DFT results

compound & symmetry & functional & result \\
\hline
monoclinic hafnium zirconium palladium arsenide HfZr₂Pd₄As₄ & Pm & SevenNet-l3i5 (machine-learned potential) & volume of the unit cell (11 atoms) 203.8 Å³ \\
hexagonal tantalum aluminum carbide Ta₄AlC₃ & P6₃/mmc & r²SCAN+rVV10 & volume of the unit cell (16 atoms) 203.2 Å³ \\
orthorhombic Ce-Rh-Sn compound CeRhSn₂ & Cmcm & r2SCAN & volume of the unit cell (Z = 8) 763.2 Å³ \\
rhombohedral scandium tin oxide ScSnO₂ & R-3m & r2SCAN & volume of the unit cell (hexagonal axes) 178.4 Å³; number of atoms in the cell 12; volume per atom 14.87 Å³ \\